{"compound": "CuFe2Rh3S8", "space_group": "R3m", "method": "r²SCAN", "hole effective mass in the ab plane [m₀]": 3.7, "hole eff. mass (c direction) [m₀]": 1.4}
{"compound": "trigonal SrRhTeO₆", "space_group": "P312", "method": "r²SCAN", "hole effective mass in the ab plane [m₀]": 2.8, "hole eff. mass (c direction) [m₀]": 3.9}